DFT results

## MgCl4 (R-3m)
r2SCAN+rVV10 results
net magnetic moment: 0.00 μB per formula unit

## MgO$_{2}$Zn (R$\bar{3}$m)
DFT-r2SCAN results
net magnetic moment: 0.00 μB/formula unit

## Ca2Pd2Pb (Immm)
DFT-r2SCAN results
total magnetic moment per formula unit: 0.00 μB

## Cu$_{2}$Mg$_{3}$O$_{5}$ (Immm)
DFT-r2SCAN results
remark: another spin order may be lower
magnetic moment per formula unit: 2.0 μB

## AuBiHfTe$_{4}$ (Pmn2$_{1}$)
r2SCAN+rVV10 results
total spin moment: 0.00 μB per formula unit

## Cl$_{3}$CoTl (Pnma)
DFT-HSE06 results
magnetic moment: 3.0 μB per formula unit

## F$_{4}$MnNi (P4/nbm)
vdW-DF2 results
remark: another spin order may be lower
total magnetic moment: 3.0 μB per formula unit

## NiTi austenite
rVV10 results
net magnetic moment: 0.00 μB/formula unit

## Ga$_{7}$Rb$_{2}$Te (R$\bar{3}$m)
r2SCAN+rVV10 results
total magnetic moment per formula unit: 0.00 μB

## BiCa$_{3}$I$_{3}$ (P2$_{1}$/m)
r2SCAN+rVV10 results
net magnetic moment: 0.00 μB per formula unit

## Co$_{2}$MnNi$_{4}$Pt (Pmm2)
AM05 results
remark: another spin order may be lower
total moment μ$_{tot}$: 8.04 μB per formula unit

## AlMnNi$_{5}$ (P4/mmm)
TM results
remark: not the ground state
total magnetic moment: 0.02 μB per formula unit

## K4Np3HfS8 (R-3m)
r2SCAN+rVV10 results
total moment μ$_{tot}$: 0.00 μB per formula unit

## AlCoMnRh (P4$_{2}$/mmc)
DFT-PBEsol results
remark: another spin order may be lower
total spin moment per formula unit: 4.06 μB

## CoInNi$_{2}$Pd (P3m1)
SCAN results
remark: another spin order may be lower
net moment: 2.74 μB/formula unit

## FeRh3Ga2 (P4/mmm)
DFT-HSE06 results
magnetic moment: 4.65 μB/formula unit

## CuLiMgS$_{4}$Si (Pc)
r2SCANh results
magnetic moment: 0.00 μB/formula unit

## Co$_{5}$Ni (P$\bar{6}$2m)
DFT-r2SCAN results
magnetic moment per formula unit: 9.50 μB

## AlAmBa$_{2}$O$_{5}$ (P2$_{1}$)
DFT-r2SCAN results
magnetic moment per formula unit: 6.00 μB

## MnNi$_{5}$ (Cmmm)
DFT-PBEsol results
total spin moment: 5.92 μB/formula unit

## F$_{5}$K$_{2}$OSb (P4nc)
r2SCAN+rVV10 results
net moment: 0.00 μB/formula unit

## Mn2HgSi (P4/mmm)
DFT-PBE results
remark: another spin order may be lower
total magnetic moment: 4.74 μB/formula unit

## Ag2Cr2SnS6 (C2)
DFT-r2SCAN results
remark: another spin order may be lower
total magnetic moment per formula unit: 6.00 μB

## GeMnSc (P4/nmm)
r2SCAN+rVV10 results
remark: other calculations of this phase find no net moment
total magnetic moment: 3.75 μB/formula unit

## MnTe$_{2}$Tl (P$\bar{3}$m1)
DFT-r2SCAN results
total spin moment: 4.07 μB per formula unit

## IrO$_{3}$Ru (Pm$\bar{3}$m)
r2SCAN+SOC results
remark: doubtful; another spin order may be lower
magnetic moment per formula unit: 2.41 μB

## HfO$_{4}$Pb (P2/c)
r2SCAN+rVV10 results
magnetic moment per formula unit: 0.00 μB

## Br$_{3}$Mo (Pmmn)
r2SCAN+D4 results
total magnetic moment per formula unit: 0.00 μB

## F$_{4}$Ge (I4/mmm)
optB86b-vdW results
net moment: 0.00 μB/formula unit

## CdCoAl4O8 (F-43m)
PBEsol+SOC results
remark: another spin order may be lower
total magnetic moment: 3.00 μB per formula unit

## CoFe$_{6}$Pt (P$\bar{6}$m2)
DFT-PBEsol results
remark: not the ground state
net magnetic moment: 17.62 μB per formula unit

## MnP$_{2}$ (Pnnm)
DFT-r2SCAN results
net magnetic moment: 0.00 μB per formula unit